Computed values

Within DD-RSH-CAM, with the vacuum from r2SCAN+rVV10, the (01-12) facet of rhombohedral UTeO6 (R-3) is found to have a surface DD-RSH-CAM ionization potential of 10.67 eV and a surface DD-RSH-CAM electron affinity of 6.13 eV.